Computed values

MgLaAg2 [R-3m] by MS-B86bl => cell volume (hexagonal axes, 12 atoms) 288.9 Å³, volume per atom 24.07 Å³
SiSn [P-6m2] by PBEsol => cell volume 107.2 Å³, number of formula units Z 2
Te2Se [P63mc] by SevenNet-l3i5+D3(BJ) (machine-learned potential) (remark: doubtful: it relaxed to a cell whose proportions differ from the given one's by over 8%) => cell volume 168.0 Å³, number of atoms in the cell 6
TiNi2Al5 [Cm] by r2SCAN+rVV10 => cell volume 221.9 Å³, number of formula units Z 2
Cu3GaSe4 [Pmn21] by r2SCAN => cell volume 335.7 Å³, number of atoms in the cell 16
Mg3Y3CuSi2 [P-62m] by r2SCAN => cell volume (9 atoms) 191.0 Å³
Sc5PdAl4 [P4/mmm] by r2SCAN => cell volume 189.4 Å³, number of formula units Z 1
RhPt2Ga2 [P-3m1] by r2SCAN => cell volume 77.12 Å³, number of atoms in the cell 5
Sr2ZnCuO4 [Amm2] by PBEsol => cell volume (16 atoms) 214.1 Å³
Zn2TeS [P-4m2] by LDA => cell volume 90.14 Å³, number of formula units Z 1
rocksalt sodium iodide by r2SCAN0 => cell volume (Z = 4) 268.8 Å³, volume per atom 33.60 Å³
cyclodecasulfur (sulphur) by r2SCAN+rVV10 => cell volume (40 atoms) 1014 Å³, volume per atom 25.36 Å³
BaHfBi2O8 [C2/m] by PBEsol => cell volume 376.4 Å³, number of formula units Z 2
RbFeH4 [P4/mmm] by PBEsol (remark: not the ground state) => cell volume (Z = 1) 65.92 Å³
Bi2Sb2Se3Te3 [Cm] by PBE => cell volume 665.8 Å³, number of atoms in the cell 20
Bi2RuFeO6 [Cm] by MACE-MPA-0 (machine-learned potential) => cell volume 271.5 Å³, number of atoms in the cell 20